Calculated properties

At the r2SCAN+U level, Li4CuTeO6 (space group No. 5) shows a unit cell volume of 223.0 Å³ and a number of atoms in the cell of 24.
At the r²SCAN level, Ta2Ru4SnGe (space group No. 123) shows a unit cell volume of 122.5 Å³, a number of formula units Z of 1 and a volume per atom of 15.31 Å³.
According to HSE06, Sc2PdLi (space group No. 71) has a unit cell volume (8 atoms) of 147.4 Å³.
At the r²SCAN level, Ca3SiO4Br2 (space group P-1) shows a unit cell volume of 357.8 Å³ and a number of atoms in the cell of 20.